Simulation summary

With r2SCAN+rVV10, we obtain for triclinic NaLi₂IrCl₈ (sodium lithium iridium chloride) [P1̄] a net moment of 0.00 μB/formula unit.
With HSE06, we obtain for B2 HfRu a net moment of 0.00 μB/formula unit.
Calculations on monoclinic Ni₂Co₂O₅ (nickel cobalt oxide) [C2/m] with r2SCAN+U yield a net moment of 0.00 μB/formula unit.
With GGA-PBE, we obtain for orthorhombic La-In-Sn compound La₂In₃Sn₃ [Pmmm] a net moment of 0.00 μB/formula unit.
Calculations on trigonal MnMo₂CoGe₂ (manganese molybdenum cobalt germanide) [P3m1] with vdW-DF-cx (remark: another spin order may be lower) yield a net moment of 2.98 μB/formula unit.
With r2SCAN+U, we obtain for BiMnCr2O8 [Cmmm] a net moment of 2.00 μB/formula unit.
With GGA-PBEsol, we obtain for tetragonal Ta₄NbC₄ (tantalum niobium carbide) [I4/m] a net moment of 0.00 μB/formula unit.
Calculations on TlPO4 [Cmcm] with r²SCAN yield a net moment of 0.00 μB/formula unit.
Calculations on monoclinic Cr₂O(SO₄)₂ [C2/c] with r2SCAN+U yield a net moment of 0.00 μB/formula unit.
Calculations on Mg4HfZrFe2Rh8 [I4/mmm] with GGA-PBEsol (remark: another spin order may be lower) yield a net moment of 8.55 μB/formula unit.
Calculations on tetragonal LiUN₂ (lithium uranium nitride) [I4₁/amd] with r²SCAN yield a net moment of 0.00 μB/formula unit.
With r²SCAN, we obtain for rhombohedral Li₄ZnN₂ (lithium zinc nitride) [R3̄m] a net moment of 0.00 μB/formula unit.
With HSE06, we obtain for Ca3TeO6 [R-3] a net moment of 0.00 μB/formula unit.
With HSEsol, we obtain for orthorhombic Ca₂PdH₄ (calcium palladium hydride) [Pnma] a net moment of 0.00 μB/formula unit.
With r²SCAN, we obtain for monoclinic Li₂V₇O₉ (lithium vanadium oxide) [C2/m] a net moment of 0.00 μB/formula unit.
Calculations on NaLaCdF6 [P3] with HSE06 yield a net moment of 0.00 μB/formula unit.